Simulation summary

## AlCuPdSr (space group R3m)
r2SCAN meta-GGA results
imaginary dielectric function ε2 (interband only) at 3 eV: 4.8
imaginary dielectric function ε2 (interband only) at 5 eV: 4.2

## CoIrSb2Te2 (space group P21)
LDA+U results
volume: 20 Å³ per atom

## InNaFr₂Br₆ (space group Fm-3m)
r2SCAN+rVV10 results
B/G: 1.73
speed of sound (longitudinal): 2.72 km s⁻¹
shear wave velocity: 1.55 km s⁻¹
Debye velocity: 1.73 km s⁻¹
Debye temperature θD: 158 K
κL,min: 0.31 W m-1 K-1

## Mn₅Sr₆O₁₅ (space group R32)
r2SCAN+U and HSE06 results
frequency of the strongest IR mode: 332 cm⁻¹
integrated intensity of the strongest infrared absorption band: 3005 km/mol
summed IR intensity ΣI_IR: 19134 km/mol
highest polar longitudinal optical phonon frequency: 726 cm⁻¹

## Cs₂SnI₆O₁₈ (space group R-3)
r2SCAN meta-GGA results
average partial charge on cesium by Bader partitioning: 0.91 e
average partial charge on tin by Bader partitioning: 2.67 e
average partial charge on iodine by Bader partitioning: 2.70 e
average partial charge on oxygen by Bader partitioning: -1.15 e

## HgCd3Te4 (space group P-4m2), Cd on Hg's site, in the growth that favours it most
r2SCAN+rVV10 with HSE06 band edges results
formation energy (EF = Eg/2): -0.02 eV

## barium magnesium fluoride (space group Cmc2₁), (110) facet, outermost layer F, subsurface Mg
r2SCAN meta-GGA results
occupied surface-state level above the bulk VBM: 0.32 eV
depth of empty surface states below the conduction band minimum: 0.54 eV
azimuthally averaged tensile surface stress: 0.9 N/m

## PdCaGe₂ (space group Immm)
r2SCAN meta-GGA results
Fermi-level density of states: 0.34 per eV per atom

## ordered NbTiGe₀.₅Si₀.₅ (space group P4mm)
GGA-PBEsol results
elastic stiffness c33: 345.4 GPa
elastic stiffness c44: 90.06 GPa
Poisson's ratio (Hill): 0.295
speed of sound (longitudinal, polycrystalline): 6.472 km s⁻¹
S-wave velocity of the polycrystalline material: 3.489 km s⁻¹
ΘD (elastic): 463.3 K

## Ni2Rh4GaAl (space group P4/mmm)
r2SCAN meta-GGA results
electric field gradient Vzz at Al: -0.05 ×10²¹ V/m²
EFG asymmetry (Al): 0.00
size of the Al NMR quadrupolar coupling CQ: 0.162 MHz
maximum aluminum nuclear quadrupole resonance (NQR) frequency: 0.049 MHz

## dicalcium stannide (space group P-62m)
r2SCAN+rVV10 results
calculated Eg: 0.2 eV
experiment: Ca2Sn (Pnma): band gap = 0.9 eV (298 K)

## Mg2TcGa3 (space group R-3m)
r2SCAN meta-GGA results
magnetization: 0.037 T
electron spin polarisation at εF: 19 %

## ZnLaAsN (space group P6₃mc), N_{As}⁰ defect, pure-element reservoirs, 32-atom supercell
r2SCAN+SOC results
remark: doubtful: it includes the strain energy of another functional's geometry
defect formation enthalpy ΔHf: 1.8 eV

## Ca3Pd2Au9 (space group Immm)
r2SCAN meta-GGA results
Fermi-level density of states: 0.34 per eV per atom

## Ga₂Sb₂C₄N₂H₁₆S₇ (space group C2/c)
r2SCAN+rVV10 results
formation energy: -0.4 eV atom⁻¹

## Ba2BN2F (space group Pnma), F on N's site, site 4c at 0.31 0.25 0.74
r2SCAN with HSE06 band edges results
(0/2+) transition level below the conduction band: 2.84 eV
(-/0) acceptor level above the valence band: 3.30 eV
(2-/-) double acceptor level above the valence band: 3.64 eV

## GaFe₃N (space group Cmcm)
HSE06 hybrid DFT results
calculated Eg: 0.0 eV

## zinc tantalate (space group P4₂/mnm)
HSE06 hybrid DFT results
calculated Eg: 4.5 eV
experiment: ZnTa2O6 (Pbcn): band gap = 4.36 eV

## potassium hexafluoroiodate (space group R-3)
SevenNet-0 (machine-learned potential) results
remark: doubtful
bulk modulus: 16 GPa

## hafnium oxide (space group P4₂/nmc), +2% [110] uniaxial strain
r2SCAN meta-GGA results
average strain perpendicular to the loading direction: -0.376 %

## ordered In₀.₂₅Ga₀.₇₅Se (space group P6₃mc), Va_{Se} defect, Wyckoff site 2b, x = 1/3, y = 2/3, z = 0.46
r2SCAN+rVV10 with HSE06 band edges results
remark: further charges may be stable
emission FWHM at 300 K for hole capture in charge state -1: 0.29 eV

## Bi₂Pd₂TiMg (space group I-42d)
r2SCAN meta-GGA results
VB1–VB2 splitting: 0.05 eV

## MgPaCSb (space group P4/nmm)
HSE06 hybrid DFT results
calculated Eg: 0.8 eV

## Ag₄Mg₈Ca (space group I4/mmm)
r2SCAN meta-GGA results
Fermi-level density of states: 0.42 per eV per atom